Cs4TeO5 (space group I4); HSE06 with spin-orbit coupling; valence-band-edge valley splitting calculated with HSE06: 0.000 meV
Ba2BiInSe5 (space group Cmc21); HSE06 with spin-orbit coupling; valence-band-edge valley splitting calculated with HSE06: 27 meV; HSE06 lowest direct band gap minus fundamental band gap, both including spin–orbit coupling: 0.31 eV
Sb2Te2Se (space group R3m); HSE06 with spin-orbit coupling; valence-band-edge valley splitting calculated with HSE06: 0.000 meV; HSE06 lowest direct band gap minus fundamental band gap, both including spin–orbit coupling: 0.14 eV